Within r2SCAN, zircon-type ytterbium orthovanadate (calculated at 600 K) is found to have a lattice thermal conductivity (a) of 2.4 W/(m K), a lattice thermal conductivity (b) of 2.4 W/(m K) and a lattice thermal conductivity (c) of 3.1 W/(m K).
21H-silicon carbide (ε_biax = -1% in the (0001) plane) was studied in PBEsol, where its electron effective mass equals 0.49 electron masses. In experiments on unstrained SiC (α, wurtzite, P63mc), the electron mass is 0.6 m_e.
Within r2SCAN+rVV10, CsPbBiTe3 (P21/m) is found to have an energy above hull of 56 meV/atom, a cohesive energy of 2.93 eV/atom, a density of 6.36 g/cm³ and a formation energy with spin-orbit coupling of -0.545 eV/atom.
Within r2SCAN+U, a (001) slab of Mn2MoF7 (P21, monoclinic) is found to have a surface ionization energy of 6.7 eV.
Electron carriers in MgHg2Te3 (Cc, monoclinic) was studied in HSE06+SOC, where its Seebeck coefficient at 900 K (doping 1e+18 per cm³) equals -321 μV/K and its Seebeck coefficient at 900 K (doping 1e+19 per cm³) equals -153 μV/K.
Within r2SCAN+rVV10, C10H10Br2CdN2 (Pnnm) is found to have an energy above hull of 186 meV/atom, a cohesive energy of 4.72 eV/atom and a density of 2.37 g/cm³.
Within r2SCAN, Sr2YCu2AlO7 (Ima2) is found to have an elastic constant (C11) of 173 GPa, an elastic constant (C12) of 74.4 GPa, an elastic constant (C13) of 70.9 GPa, an elastic constant (C22) of 252 GPa, an elastic constant (C23) of 89.9 GPa and an elastic constant (C33) of 277 GPa.
Within WC, TaAg2Al2Ge (I4/mmm, tetragonal) (keeping the TaNi2Al2Ge lattice) is found to have a calculated band gap of 0.0 eV.